DFT results

| Formula | Space group | Theory | Result |
|---|---|---|---|
| C10H10Cl4N2Pt | C2/m, monoclinic | r2SCAN+D3(BJ) | volume of the unit cell 617.1 Å³; number of formula units Z 2; volume per atom 11.43 Å³ |
| GaAl3As3Sb | P3m1, trigonal | PBEsol | unit cell volume (8 atoms) 194.4 Å³ |
| ordered MgCl1.5Br0.5 | P-6m2, hexagonal | PET-OMAD-S+D3(BJ) (machine-learned potential) | conventional cell volume 153.6 Å³; number of atoms in the cell 6; volume per atom 25.60 Å³ |
| MgZrMoO6 | P42nm | r2SCAN | unit-cell volume (Z = 2) 208.4 Å³ |
| LiTl4Cl5 | P4/m, tetragonal | r2SCAN | unit cell volume (Z = 1) 274.8 Å³ |
| Ta3Nb2C5 | C2/m, monoclinic | MACE-MPA-0 (machine-learned potential) | unit cell volume 225.9 Å³; number of formula units Z 2 |
| Ge2SeI2 | R-3m, rhombohedral | r2SCAN+rVV10 | cell volume (hexagonal axes, 15 atoms) 443.4 Å³ |
| SrCaCdF6 | P4/nmm, tetragonal | r2SCAN | cell volume V 254.7 Å³; number of formula units Z 2; volume per atom 14.15 Å³ |
| IrAsSe | Pca2_1, orthorhombic | r2SCAN+rVV10 | volume of the unit cell (Z = 8) 422.2 Å³; volume per atom 17.59 Å³ |
| Sc2InGaSe6 | R3, rhombohedral | SevenNet-0 (machine-learned potential) | conventional cell volume (hexagonal axes) 739.6 Å³; number of formula units Z 3 |
| Mo4S3Te5 | P3m1 | rVV10 | volume of the conventional unit cell 278.3 Å³; number of atoms in the cell 12; volume per atom 23.19 Å³ |
| Fe3Si4 | C2/m, monoclinic | SevenNet-l3i5 (machine-learned potential) | unit cell volume (14 atoms) 174.9 Å³ |